DFT results

| Compound | Symmetry | Functional | r2SCAN-calculated ε_inf |
|---|---|---|---|
| Mg2In2S5 | P-3m1 | r²SCAN | 5.26 |
| zinc aluminum selenide | #112 | r²SCAN | 4.44 |
| potassium fluorotrioxochromate(VI) | #1 | r²SCAN | 2.52 |
| cubic trimagnesium dinitride | - | r²SCAN | 4.87 |
| ilmenite-type sodium niobium oxide | - | r²SCAN | 3.75 |
| Bi2GeTe4 | #166 | r²SCAN | 29.22 |
| TlIn2P3S12 | #5 | r²SCAN | 5.73 |
| potassium nickel phosphide (K2NiP2) | #63 | r²SCAN | 7.27 |
| delafossite LaCuO2 | #166 | r²SCAN | 4.57 |
| aluminum hafnium titanium oxide (Al2HfTi2O9) | #167 | r²SCAN | 4.58 |